Computed values

| formula | space group | system | expt. | method | electronic heat capacity coefficient [mJ/(mol K²)] |
|---|---|---|---|---|---|
| TiSn3S2Se4Te2 | P3m1 | - | - | PBEsol+DMFT | 11.21 |
| tetragonal TiV3 | P4/nmm | - | V0.75Ti0.25 (alloy, bcc, Im-3m): Sommerfeld coefficient = 10.6 mJ/(mol K²) (normal state) | PBEsol+DMFT | 21.284 |
| rhombohedral CrB2 | R-3m | (11-20) face, film 5.8 angstroms in thickness | - | PBEsol+DMFT | 9.543 |
| Mg3TiRh4 | P4/mmm | - | - | PBEsol+DMFT | 8.048 |
| orthorhombic TiBr2I | Ama2 | - | - | PBEsol+DMFT | 23.736 |
| monoclinic TiZrVTe6 | Cm | +0.8% equibiaxial strain in (001) | - | PBEsol+DMFT | 53.352 |
| HfZrTi2Ir2 | Imm2 | 1 + 1 superlattice | - | PBEsol+DMFT | 12.210 |
| tetragonal MgSc2Ru | P4/mmm | - | - | PBEsol+DMFT | 4.616 |
| monoclinic Pd5Ni | C2/m | - | - | PBEsol+DMFT | 39.576 |
| orthorhombic VO2 | Pbca | - | - | PBEsol+DMFT | 36.09 |
| tetragonal Ti3NP | I4/mcm | - | - | PBEsol+DMFT | 7.240 |
| monoclinic RuAl7 | P2/m | - | - | PBEsol+DMFT | 8.160 |